Calculated properties

Task: estimate the r2SCAN+rVV10 result for Sb2Se3(100) (Pnma) on LaInO3(100) (Pnma).
Answer: work of separation 0.623 J/m², shortest distance across 2.05 Å and interface dipole 0.347 eV

Q: What does DFT-r2SCAN give for In5RhTi [P4/mmm, tetragonal]?
A: The nearest neighbours (Rh–In) is 2.72 Å, the nearest neighbours (In–In) is 3.02 Å and the nearest neighbours (Ti–In) is 3.07 Å.

Q: What does rev-vdW-DF2 give for WNb2S2Te4 [P3m1]?
A: The volume is 24 Å³/atom.

Q: What does r2SCAN with HSE06's shift give for amorphous aluminum tantalum zirconium oxide (Al0.62Ta0.31Zr0.07O1.845) (remark: a learned potential made the glass)?
A: The computed Tauc gap is 5.091 eV and the refractive index at 633 nm is 1.896.

Q: What does DFT-r2SCAN give for a neutral In antisite on the Sc site (In_Sc) in InSc2MgN [P4/mmm, tetragonal] (calculated in a cell of 30 atoms)?
A: The density of states within about 0.4 eV of the Fermi level is 0.218 states/eV per atom.

Task: estimate the DFT-PBEsol result for ordered Cd0.5Hg0.5Se [P4/nmm, tetragonal] (periodic 2/2 multilayer).
Answer: volume 23 Å³/atom

Q: What does diffusion Monte Carlo on cohesion (with LDA's fixed nodes) give for calcite-type AlBO3?
A: The cohesive energy by diffusion Monte Carlo is 6.63 eV per atom.

Q: What does r2SCAN + SOC give for conduction-band electrons in WMgCa2N4 [Pmn21, orthorhombic]?
A: The highest power factor over relaxation time (300 K) is 8.6 ×10¹⁰ W/(m K² s), the highest power factor over relaxation time (600 K) is 21 ×10¹⁰ W/(m K² s) and the highest power factor over relaxation time (900 K) is 32 ×10¹⁰ W/(m K² s).

Task: estimate the DFT-HSE06 result for RuB [Immm, orthorhombic].
Answer: volume 10 Å³/atom

Q: What does DFT-r2SCAN give for ZnS [P3m1] (+1% biaxial strain in the (11-20) plane)?
A: The strain normal to the (11-20) plane is -0.744 %.

Task: estimate the r2SCAN+U and HSE06 result for BaLuCuFeO5 [P4mm].
Answer: strongest infrared line 317 cm-1, strongest infrared line's intensity 2649 km/mol, total infrared intensity 6500 km/mol and highest polar longitudinal frequency 683 cm-1

Q: What does DFT-r2SCAN give for a (11-20)-oriented SnPdAg2 surface [P-6m2, hexagonal] (4.5 Å thick)?
A: The mean distance to the nearest neighbour is 2.755 Å, the distance between the film's outermost nuclei is 3.420 Å and the shortest distance between two atoms is 2.558 Å.

Q: What does DFT-r2SCAN give for Ba3MgRu2O9 [P63/mmc] (at 600 K)?
A: The lattice thermal conductivity is 2.1 W/(m K), the isotopically pure lattice thermal conductivity is 2.1 W/(m K), the lattice thermal conductivity in 100 nm grains is 1.8 W/(m K), the lattice thermal diffusivity is 0.73 mm²/s, the isochoric heat capacity is 2.86 MJ/(m³ K) and the heat capacity weighted anharmonic linewidth percent of frequency is 4.1.

Task: estimate the DFT-HSE06 result for a random substitutional alloy of TixZr1−xS3 (x = 0.233) [P21/m, monoclinic].
Answer: computed band gap with spin-orbit coupling 1.75 eV, computed least direct gap 1.79 eV and computed gap bowing 0.24 eV

Q: What does DFT-r2SCAN give for CsCl-type AgLi [Pm-3m, cubic]?
A: The bulk modulus is 47 GPa.

Q: What does r2SCAN + SOC give for NiFe2Nb [P4/mmm, tetragonal]?
A: The spin magnetisation is 0.66 T.